{"formula": "Fe3In", "sg": "P63/mmc", "xc": "SevenNet-0 (machine-learned potential)", "cell volume V (8 atoms) [Å³]": 114.3}
{"formula": "PtAlCu2", "sg": "I-4m2", "xc": "MACE-MPA-0 (machine-learned potential)", "cell volume (Z = 2) [Å³]": 106.5}
{"formula": "NaInO2", "sg": "I-42d", "xc": "LDA", "volume of the unit cell (16 atoms) [Å³]": 234.4}
{"formula": "C2NbSi", "sg": "P-4m2", "xc": "r²SCAN", "cell volume V [Å³]": 49.51, "number of formula units Z": 1}
{"formula": "Sc2PdAg", "sg": "Fm-3m", "xc": "HSEsol", "unit cell volume (Z = 4) [Å³]": 295.0, "volume per atom [Å³]": 18.44}
{"formula": "Ga4InIr5", "sg": "P4/mmm", "xc": "r²SCAN", "unit-cell volume [Å³]": 144.5, "number of formula units Z": 1, "volume per atom [Å³]": 14.45}
{"formula": "Al11BaRh", "sg": "C2/m", "xc": "r²SCAN", "unit-cell volume [Å³]": 464.9, "number of atoms in the cell": 26, "volume per atom [Å³]": 17.88}
{"formula": "InAlPSb", "sg": "P-4m2", "xc": "SG4", "volume of the unit cell (8 atoms) [Å³]": 214.7}
{"formula": "IrRhW2", "sg": "Cmmm", "xc": "r²SCAN", "conventional cell volume (Z = 2) [Å³]": 118.1}
{"formula": "InGaAl2N4", "sg": "P-42m", "xc": "r²SCAN", "cell volume V [Å³]": 94.69, "number of formula units Z": 1}
{"formula": "OSeZn2", "sg": "I-42d", "xc": "r²SCAN", "volume of the conventional unit cell [Å³]": 262.6, "number of atoms in the cell": 16}
{"formula": "B2PuTc", "sg": "Pnma", "xc": "r²SCAN", "cell volume V [Å³]": 202.4, "number of atoms in the cell": 16}
{"formula": "InSb3SeTe5", "sg": "R3m", "xc": "LDA", "volume of the unit cell (hexagonal axes, Z = 3) [Å³]": 885.6}
{"formula": "cubic cadmium peroxide", "xc": "HSE06", "unit cell volume (12 atoms) [Å³]": 150.5}
{"formula": "O20P5Rb3Ti3", "sg": "Pca2_1", "xc": "HSE06", "cell volume V (124 atoms) [Å³]": 1729}
{"formula": "AlO8RbSe2", "sg": "P-3", "xc": "r²SCAN", "unit cell volume [Å³]": 178.7, "number of atoms in the cell": 12, "volume per atom [Å³]": 14.89}
{"formula": "HfGe5N8", "sg": "F-43m", "xc": "PBEsol", "volume of the conventional unit cell (Z = 4) [Å³]": 591.9}
{"formula": "AlInO4Zn", "sg": "Cmcm", "xc": "HSE06", "cell volume V (28 atoms) [Å³]": 322.3}
{"formula": "Bi2BrIZn4", "sg": "I-4", "xc": "PET-OMAD-S (machine-learned potential)", "unit cell volume [Å³]": 485.8, "number of formula units Z": 2, "volume per atom [Å³]": 30.37}
{"formula": "As3Ge2Hg2P", "sg": "C2", "xc": "MACE-MPA-0 (machine-learned potential)", "unit cell volume [Å³]": 407.0, "number of atoms in the cell": 16}
{"formula": "CaF2 (calcium fluoride)", "sg": "Fm-3m", "xc": "LDA", "cell volume V [Å³]": 150.9, "number of atoms in the cell": 12}
{"formula": "GaN (gallium nitride)", "sg": "P-6m2", "xc": "GFN1-xTB (tight binding)", "cell volume V (Z = 1) [Å³]": 23.38}
{"formula": "C53Zr", "sg": "F-43m", "xc": "r²SCAN", "conventional cell volume (Z = 4) [Å³]": 1287}
{"formula": "SrGa2O4 (strontium gallate)", "sg": "P2_1/c", "xc": "HSE06", "cell volume V [Å³]": 810.3, "number of atoms in the cell": 56}
{"formula": "AlB4Mg", "sg": "P6/mmm", "xc": "r²SCAN", "unit cell volume [Å³]": 53.40, "number of formula units Z": 1}
{"formula": "CuMgSn", "sg": "F-43m", "xc": "r²SCAN", "volume of the conventional unit cell [Å³]": 257.4, "number of formula units Z": 4}
{"formula": "Br6Li3Mo", "sg": "P31m", "xc": "r2SCAN+D4", "unit cell volume [Å³]": 535.0, "number of formula units Z": 2}
{"formula": "BaP2RhRu", "sg": "I-4m2", "xc": "r²SCAN", "volume of the conventional unit cell [Å³]": 199.4, "number of formula units Z": 2}
{"formula": "Bi2Mg3Te", "sg": "C2/m", "xc": "r2SCAN+rVV10", "unit cell volume (Z = 4) [Å³]": 645.4}
{"formula": "beta-tridymite silica", "xc": "BKS (force field)", "volume of the conventional unit cell [Å³]": 203.2, "number of atoms in the cell": 12}
{"formula": "Ga2Pd7Sc", "sg": "I4/mmm", "xc": "PET-OMAD-S (machine-learned potential)", "conventional cell volume (Z = 2) [Å³]": 315.9}
{"formula": "AlB2-type MgB2", "sg": "P6/mmm", "xc": "B3LYP", "volume of the conventional unit cell [Å³]": 28.83, "number of atoms in the cell": 3}